Computed values

Q: What does r2SCAN+U give for Mn2Fe3Cr(PO4)6 (P1)?
A: The main component Vzz of the EFG tensor at Cr is -5.46 ×10²¹ V/m², the asymmetry parameter of the electric field gradient at Cr is 0.90, the magnitude of CQ(Cr) is 19.8 MHz and the maximum chromium nuclear quadrupole resonance (NQR) frequency is 11.1 MHz.

Q: What does r²SCAN give for V3P (P4_2/n)?
A: The main component Vzz of the EFG tensor at P is 2.67 ×10²¹ V/m² and the asymmetry parameter of the electric field gradient at P is 0.46.

Q: What does r²SCAN give for La5N4F (Immm)?
A: The main component Vzz of the EFG tensor at F is 0.86 ×10²¹ V/m² and the asymmetry parameter of the electric field gradient at F is 0.38.

Q: What does r²SCAN give for V12Ge3P (Pmmm)?
A: The main component Vzz of the EFG tensor at P is -0.74 ×10²¹ V/m² and the asymmetry parameter of the electric field gradient at P is 0.29.

Q: What does r²SCAN give for Y2Sc2CSb2 (I4/mmm)?
A: The main component Vzz of the EFG tensor at Y is -8.86 ×10²¹ V/m², the asymmetry parameter of the electric field gradient at Y is 0.00, the main component Vzz of the EFG tensor at Sc is -11.6 ×10²¹ V/m², the asymmetry parameter of the electric field gradient at Sc is 0.14, the magnitude of CQ(Sc) is 61.7 MHz and the maximum scandium nuclear quadrupole resonance (NQR) frequency is 13.2 MHz.

Task: estimate the r²SCAN result for Mg3Ag2Ga4 (C2/m).
Answer: main component Vzz of the EFG tensor at Ag 9.63 ×10²¹ V/m² and asymmetry parameter of the electric field gradient at Ag 0.24

Q: What does r2SCAN+U+rVV10 give for K3Cu2NiBr9 (C2/m)?
A: The main component Vzz of the EFG tensor at Cu is -11.2 ×10²¹ V/m², the asymmetry parameter of the electric field gradient at Cu is 0.01, the magnitude of CQ(Cu) is 59.5 MHz, the maximum copper nuclear quadrupole resonance (NQR) frequency is 29.8 MHz, the main component Vzz of the EFG tensor at Ni is -8.07 ×10²¹ V/m² and the asymmetry parameter of the electric field gradient at Ni is 0.02.

Task: estimate the r²SCAN result for Ca3PtIn3Si2 (P-62m).
Answer: main component Vzz of the EFG tensor at Ca 0.78 ×10²¹ V/m², asymmetry parameter of the electric field gradient at Ca 0.28, magnitude of CQ(Ca) 0.769 MHz, maximum calcium nuclear quadrupole resonance (NQR) frequency 0.164 MHz, main component Vzz of the EFG tensor at In -8.85 ×10²¹ V/m² and asymmetry parameter of the electric field gradient at In 0.35

Q: What does r2SCAN+rVV10 give for BaZnOTe (P6_3mc)?
A: The main component Vzz of the EFG tensor at Ba is 18.0 ×10²¹ V/m², the asymmetry parameter of the electric field gradient at Ba is 0.00, the magnitude of CQ(Ba) is 102 MHz, the maximum barium nuclear quadrupole resonance (NQR) frequency is 51.2 MHz, the main component Vzz of the EFG tensor at Zn is -7.54 ×10²¹ V/m² and the asymmetry parameter of the electric field gradient at Zn is 0.00.

Q: What does r²SCAN give for LaYIn (P6_3/mmc)?
A: The main component Vzz of the EFG tensor at In is 2.37 ×10²¹ V/m², the asymmetry parameter of the electric field gradient at In is 0.00, the magnitude of CQ(In) is 44.3 MHz and the maximum indium nuclear quadrupole resonance (NQR) frequency is 7.38 MHz.

Task: estimate the r2SCAN+U result for Ba3CrSn2O9 (C2/m).
Answer: main component Vzz of the EFG tensor at Cr -7.81 ×10²¹ V/m², asymmetry parameter of the electric field gradient at Cr 0.08, magnitude of CQ(Cr) 28.3 MHz, maximum chromium nuclear quadrupole resonance (NQR) frequency 14.2 MHz, main component Vzz of the EFG tensor at Sn -2.28 ×10²¹ V/m² and asymmetry parameter of the electric field gradient at Sn 0.13

Task: estimate the r²SCAN result for NaCu3Te2 (R-3m).
Answer: main component Vzz of the EFG tensor at Na -0.65 ×10²¹ V/m², asymmetry parameter of the electric field gradient at Na 0.00, magnitude of CQ(Na) 1.62 MHz, maximum sodium nuclear quadrupole resonance (NQR) frequency 0.812 MHz, main component Vzz of the EFG tensor at Te 15.3 ×10²¹ V/m² and asymmetry parameter of the electric field gradient at Te 0.00

Q: What does r2SCAN+rVV10 give for BaLaAuTe3 (P21/m)?
A: The main component Vzz of the EFG tensor at Ba is 3.31 ×10²¹ V/m², the asymmetry parameter of the electric field gradient at Ba is 0.97, the magnitude of CQ(Ba) is 18.9 MHz, the maximum barium nuclear quadrupole resonance (NQR) frequency is 10.8 MHz, the main component Vzz of the EFG tensor at La is -2.44 ×10²¹ V/m² and the asymmetry parameter of the electric field gradient at La is 0.55.

Q: What does r²SCAN give for Au2ZrSn (I4/mmm)?
A: The main component Vzz of the EFG tensor at Zr is 1.27 ×10²¹ V/m², the asymmetry parameter of the electric field gradient at Zr is 0.00, the magnitude of CQ(Zr) is 5.38 MHz, the maximum zirconium nuclear quadrupole resonance (NQR) frequency is 1.62 MHz, the main component Vzz of the EFG tensor at Sn is 28.8 ×10²¹ V/m² and the asymmetry parameter of the electric field gradient at Sn is 0.00.

Q: What does r2SCAN+rVV10 give for 1T-zirconium disulphide (P-3m1)?
A: The main component Vzz of the EFG tensor at Zr is -0.56 ×10²¹ V/m², the asymmetry parameter of the electric field gradient at Zr is 0.00, the magnitude of CQ(Zr) is 2.39 MHz, the maximum zirconium nuclear quadrupole resonance (NQR) frequency is 0.716 MHz, the main component Vzz of the EFG tensor at S is -0.088 ×10²¹ V/m² and the asymmetry parameter of the electric field gradient at S is 0.00.

Q: What does r2SCAN+rVV10 give for C21H14BrFO2S (P-1)?
A: The main component Vzz of the EFG tensor at S is -20.1 ×10²¹ V/m², the asymmetry parameter of the electric field gradient at S is 0.19, the magnitude of CQ(S) is 33.7 MHz, the maximum sulfur nuclear quadrupole resonance (NQR) frequency is 17.0 MHz, the main component Vzz of the EFG tensor at Br is 72.4 ×10²¹ V/m² and the asymmetry parameter of the electric field gradient at Br is 0.06.

Task: estimate the r2SCAN+rVV10 result for K2CdI2Br2 (Ama2).
Answer: main component Vzz of the EFG tensor at Cd 1.03 ×10²¹ V/m², asymmetry parameter of the electric field gradient at Cd 0.72, main component Vzz of the EFG tensor at I 31.8 ×10²¹ V/m², asymmetry parameter of the electric field gradient at I 0.18, magnitude of CQ(I) 529 MHz and maximum iodine nuclear quadrupole resonance (NQR) frequency 158 MHz

Q: What does r2SCAN+U give for 4H hexagonal perovskite BaCrO3?
A: The main component Vzz of the EFG tensor at Cr is -0.12 ×10²¹ V/m², the asymmetry parameter of the electric field gradient at Cr is 0.00, the magnitude of CQ(Cr) is 0.448 MHz and the maximum chromium nuclear quadrupole resonance (NQR) frequency is 0.224 MHz.

Task: estimate the r2SCAN+U result for K2FeF5 (C2/m).
Answer: main component Vzz of the EFG tensor at Fe -2.28 ×10²¹ V/m² and asymmetry parameter of the electric field gradient at Fe 0.60

Task: estimate the r²SCAN result for Na2Cu2US4 (C2/m).
Answer: main component Vzz of the EFG tensor at Na 0.53 ×10²¹ V/m², asymmetry parameter of the electric field gradient at Na 0.46, magnitude of CQ(Na) 1.34 MHz, maximum sodium nuclear quadrupole resonance (NQR) frequency 0.693 MHz, main component Vzz of the EFG tensor at Cu 1.10 ×10²¹ V/m² and asymmetry parameter of the electric field gradient at Cu 0.80

Q: What does r²SCAN give for SrNiAuSn2 (P4/nmm)?
A: The main component Vzz of the EFG tensor at Sr is 0.75 ×10²¹ V/m², the asymmetry parameter of the electric field gradient at Sr is 0.00, the magnitude of CQ(Sr) is 5.52 MHz, the maximum strontium nuclear quadrupole resonance (NQR) frequency is 0.919 MHz, the main component Vzz of the EFG tensor at Ni is -1.92 ×10²¹ V/m² and the asymmetry parameter of the electric field gradient at Ni is 0.00.

Task: estimate the r2SCAN+U result for Li3CrCl6 (R-3).
Answer: main component Vzz of the EFG tensor at Li -0.035 ×10²¹ V/m², asymmetry parameter of the electric field gradient at Li 0.64, magnitude of CQ(Li) 0.034 MHz and maximum lithium nuclear quadrupole resonance (NQR) frequency 0.018 MHz

Task: estimate the r²SCAN result for Y2Cu2Zn (P4/mbm).
Answer: main component Vzz of the EFG tensor at Y 2.87 ×10²¹ V/m², asymmetry parameter of the electric field gradient at Y 0.46, main component Vzz of the EFG tensor at Cu 4.73 ×10²¹ V/m², asymmetry parameter of the electric field gradient at Cu 0.16, magnitude of CQ(Cu) 25.1 MHz and maximum copper nuclear quadrupole resonance (NQR) frequency 12.6 MHz

Task: estimate the r²SCAN result for TaRhPt3 (C2/c).
Answer: main component Vzz of the EFG tensor at Ta 8.74 ×10²¹ V/m², magnitude of CQ(Ta) 670 MHz, maximum tantalum nuclear quadrupole resonance (NQR) frequency 143 MHz, main component Vzz of the EFG tensor at Rh -4.79 ×10²¹ V/m² and asymmetry parameter of the electric field gradient at Rh 0.73

Q: What does r²SCAN give for CrNi6Ag (P4/mmm)?
A: The main component Vzz of the EFG tensor at Cr is 1.18 ×10²¹ V/m², the asymmetry parameter of the electric field gradient at Cr is 0.00, the magnitude of CQ(Cr) is 4.27 MHz, the maximum chromium nuclear quadrupole resonance (NQR) frequency is 2.14 MHz, the main component Vzz of the EFG tensor at Ag is 0.75 ×10²¹ V/m² and the asymmetry parameter of the electric field gradient at Ag is 0.00.

Task: estimate the r2SCAN+rVV10 result for K4Ac3NpTe8 (R-3m).
Answer: main component Vzz of the EFG tensor at Ac 5.40 ×10²¹ V/m² and asymmetry parameter of the electric field gradient at Ac 0.38

Task: estimate the r²SCAN result for CoB (I41/amd).
Answer: main component Vzz of the EFG tensor at Co -0.58 ×10²¹ V/m², asymmetry parameter of the electric field gradient at Co 0.92, magnitude of CQ(Co) 5.92 MHz, maximum cobalt nuclear quadrupole resonance (NQR) frequency 1.15 MHz, main component Vzz of the EFG tensor at B -0.09 ×10²¹ V/m² and asymmetry parameter of the electric field gradient at B 0.60

Q: What does r²SCAN give for In8GaBi2 (C2/m)?
A: The main component Vzz of the EFG tensor at Ga is 7.21 ×10²¹ V/m², the asymmetry parameter of the electric field gradient at Ga is 0.05, the magnitude of CQ(Ga) is 29.8 MHz, the maximum gallium nuclear quadrupole resonance (NQR) frequency is 14.9 MHz, the main component Vzz of the EFG tensor at Bi is -14.5 ×10²¹ V/m² and the asymmetry parameter of the electric field gradient at Bi is 0.96.

Q: What does r²SCAN give for Ca3AgGa3Ge2 (P-62m)?
A: The main component Vzz of the EFG tensor at Ca is 0.92 ×10²¹ V/m², the asymmetry parameter of the electric field gradient at Ca is 0.98, the magnitude of CQ(Ca) is 0.906 MHz, the maximum calcium nuclear quadrupole resonance (NQR) frequency is 0.174 MHz, the main component Vzz of the EFG tensor at Ag is -2.68 ×10²¹ V/m² and the asymmetry parameter of the electric field gradient at Ag is 0.00.

Q: What does r²SCAN give for Pb6(BAs4O16)(AsO4) (P-4)?
A: The main component Vzz of the EFG tensor at B is 0.00 ×10²¹ V/m².

Q: What does r²SCAN give for Y4PtPSe2 (P2/m)?
A: The main component Vzz of the EFG tensor at P is 0.62 ×10²¹ V/m² and the asymmetry parameter of the electric field gradient at P is 0.07.

Q: What does r²SCAN give for MgRh3In3 (R-3m)?
A: The main component Vzz of the EFG tensor at Mg is 2.13 ×10²¹ V/m², the asymmetry parameter of the electric field gradient at Mg is 0.00, the magnitude of CQ(Mg) is 10.3 MHz, the maximum magnesium nuclear quadrupole resonance (NQR) frequency is 3.08 MHz, the main component Vzz of the EFG tensor at Rh is 1.38 ×10²¹ V/m² and the asymmetry parameter of the electric field gradient at Rh is 0.42.